First-principles data

| formula | symmetry | functional | remark | direct absorption edge (α = 1 μm⁻¹) [eV] | calculated blueshift of the absorption onset from the bandgap [eV] | direct absorption edge (α = 10 μm⁻¹) [eV] | α_direct at λ = 589 nm [per μm] | ideal solar cell efficiency η (thickness L = 0.5 μm, direct absorption) [%] |
|---|---|---|---|---|---|---|---|---|
| Cl3ErHoN | C2/m | r2SCAN+rVV10 shifted to the HSE06 gap | 4f levels left out | 3.88 | 0.82 | 4.64 | 0.00 | 0.1 |
| Ba3H12Ir2 | P-3m1 | r2SCAN shifted to the HSE06 gap with spin–orbit coupling | - | 4.26 | 0.18 | 4.92 | 0.00 | 0.0 |
| C10H11CdNO8 | P-1 | r2SCAN+rVV10 shifted to the HSE06 gap | - | 3.82 | 0.05 | 4.06 | 0.00 | 0.2 |
| C10H11AuIN3 | P-1 | r2SCAN+rVV10 shifted to the HSE06 gap | - | 3.30 | 0.00 | 3.32 | 0.00 | 2.3 |
| F5MgRh | C2/c | r2SCAN shifted to the HSE06 gap | - | 3.85 | 0.23 | 4.04 | 0.00 | 0.2 |
| Ga5HfLa3O14 | P321 | r2SCAN shifted to the HSE06 gap | - | 5.68 | 0.10 | 6.35 | 0.00 | 0.0 |
| BaO7Te2Zn | Ama2 | r2SCAN shifted to the HSE06 gap | - | 4.07 | 0.50 | 4.51 | 0.00 | 0.4 |
| (C6H10N2)Cl2 | P-1 | r2SCAN+rVV10 shifted to the HSE06 gap | - | 5.25 | 0.26 | 5.34 | 0.00 | 0.0 |
| Al2Br8NaRb | R-3 | r2SCAN+rVV10 shifted to the HSE06 gap | - | 5.68 | 0.11 | 6.45 | 0.00 | 0.0 |
| OSe2Sr3 | C2/c | r2SCAN+rVV10 shifted to the HSE06 gap | - | 3.63 | 0.06 | 4.21 | 0.00 | 0.8 |
| Br5Pb2Tl | I4/mcm | r2SCAN shifted to the HSE06 gap with spin–orbit coupling | - | 3.19 | 0.08 | 3.32 | 0.00 | 2.8 |
| BaC8N8Pt2Rb2 | P4/mmm | r2SCAN shifted to the HSE06 gap | - | 2.78 | 0.00 | 2.96 | 0.00 | 7.2 |
| RbCoAsCl6 | C2 | r2SCAN+U+rVV10 shifted to the HSE06 gap | - | 3.73 | 0.00 | 4.74 | 0.00 | 0.4 |
| C26H24Cl6N2O2Pt | P-1 | r2SCAN+rVV10 shifted to the HSE06 gap | - | 2.99 | 0.16 | 3.36 | 0.00 | 4.7 |
| MnO6Sc2Ti | R3 | r2SCAN+U shifted to the HSE06 gap | - | 3.71 | 0.00 | 3.82 | 0.00 | 0.5 |
| Gd2O5PtRa | P4/mbm | r2SCAN shifted to the HSE06 gap | - | 4.14 | 0.09 | 4.50 | 0.00 | 0.0 |